| crystal | symmetry | theory | result |
|---|---|---|---|
| platinum digermanide (PtGe2) | Fm-3m | PBEsol | unit cell volume (Z = 4) 215.9 Å³ |
| C9H8INO2S | P-1 | r²SCAN+rVV10 | unit-cell volume (Z = 2) 517.0 Å³ |
| MgHfIrIn | F-43m | r2SCAN | unit cell volume (16 atoms) 282.9 Å³ |
| zinc germanium dinitride (ZnGeN2) | R3m | PET-MAD-S 1.6+D3(BJ) (machine-learned potential) | unit cell volume (hexagonal axes, 12 atoms) 136.7 Å³; volume per atom 11.39 Å³ |